Computed values

Al (#225)
functional: PBE
unit cell volume: 65.80 Å³
number of atoms in the cell: 4

CsTl2NbTeSe3 (Cm)
functional: PET-OMat-S (machine-learned potential)
volume of the unit cell: 608.5 Å³
number of formula units Z: 2

SnCo2Lu6 (#71)
functional: r²SCAN
cell volume (36 atoms): 832.0 Å³
volume per atom: 23.11 Å³

Cu3IrW2Ti2 (#107)
functional: vdW-DF
unit cell volume: 241.8 Å³
number of formula units Z: 2

CaLuAgTe3 (R3m)
functional: r²SCAN
cell volume V (hexagonal axes): 568.1 Å³
number of formula units Z: 3

PbSc2Se4 (Pnma)
functional: r²SCAN+rVV10
unit-cell volume: 682.6 Å³
number of atoms in the cell: 28

In4PdNi (#123)
functional: PBEsol
unit cell volume (Z = 1): 121.9 Å³

ordered In0.8Al0.2P0.8Sb0.2 (#44)
functional: PBEsol
volume of the conventional unit cell (20 atoms): 517.8 Å³

GaInP2 (#31)
functional: MACE-MPA-0+D3(BJ) (machine-learned potential)
cell volume: 184.2 Å³
number of formula units Z: 2

Al10MgO16 (#160)
functional: HSE06
unit cell volume (hexagonal axes): 750.7 Å³
number of atoms in the cell: 81
volume per atom: 9.267 Å³

AlB3N4 (#38)
functional: rVV10
volume of the unit cell (Z = 4): 329.4 Å³
volume per atom: 10.29 Å³

MoHf2N3 (#71)
functional: PET-OMat-S (machine-learned potential)
unit cell volume (12 atoms): 134.4 Å³

RuSmGe (#129)
functional: PET-OMat-S (machine-learned potential)
cell volume V: 125.2 Å³
number of atoms in the cell: 6

Hf3Sc2YC5N (#1)
functional: r²SCAN
unit cell volume: 155.7 Å³
number of formula units Z: 1

PaPbRbS4 (#74)
functional: r²SCAN+rVV10
conventional cell volume (28 atoms): 845.0 Å³

Bi2Ca4O (#139)
functional: r²SCAN
cell volume: 370.2 Å³
number of formula units Z: 2

Mn2FeCo (I4/mmm)
functional: PBEsol
remark: doubtful
unit-cell volume (Z = 2): 81.71 Å³
volume per atom: 10.21 Å³

SrAgP (P63/mmc)
functional: optB88-vdW
conventional cell volume: 142.8 Å³
number of formula units Z: 2

triclinic CaGe2O5
functional: rigid-ion Morse (force field)
remark: doubtful
unit-cell volume: 189.1 Å³
number of atoms in the cell: 16
volume per atom: 11.82 Å³

Bi2O3 (#167)
functional: rev-vdW-DF2
unit cell volume (hexagonal axes, Z = 6): 487.8 Å³

TiNbCo4Ag2 (P-4m2)
functional: MACE-MPA-0 (machine-learned potential)
volume of the unit cell: 109.6 Å³
number of formula units Z: 1

ordered PbS0.25Se0.25Te0.5 (#10)
functional: optB88-vdW
volume of the unit cell (8 atoms): 262.3 Å³
volume per atom: 32.79 Å³

InPtSb (#216)
functional: r²SCAN
unit cell volume: 271.7 Å³
number of atoms in the cell: 12

MoTi3Si4 (#36)
functional: PBEsol
cell volume V: 456.8 Å³
number of atoms in the cell: 32